Calculated properties

hexagonal YInO$_3$ (space group P6$_3$cm) by r²SCAN → temperature coefficient of the conduction band edge at 300 K (fixed lattice) -0.24 meV/K, CBM ZPR (fixed lattice) -135 meV, fixed-lattice ΔE$_{CBM}$(300 K) -171 meV
rock-salt MgS (space group Fm-3m) by r²SCAN → temperature coefficient of the conduction band edge at 300 K (fixed lattice) -0.07 meV/K, CBM ZPR (fixed lattice) -60 meV, fixed-lattice ΔE$_{CBM}$(300 K) -67 meV
Al$_4$Sb$_3$As (space group P$\bar{4}$3m) by r²SCAN → temperature coefficient of the conduction band edge at 300 K (fixed lattice) -0.14 meV/K, CBM ZPR (fixed lattice) -19 meV, fixed-lattice ΔE$_{CBM}$(300 K) -50 meV
HfZrO4 (space group P-1) by r²SCAN → temperature coefficient of the valence band edge at 300 K (fixed lattice) 0.34 meV/K, ZPR_v at fixed lattice constants 266 meV, phonon-induced shift of the valence band top at T = 300 K in a fixed cell 322 meV
Cu2ZnSiS4 (space group Pmn21) by r²SCAN → temperature coefficient of the conduction band edge at 300 K (fixed lattice) -0.25 meV/K, CBM ZPR (fixed lattice) -59 meV, fixed-lattice ΔE$_{CBM}$(300 K) -106 meV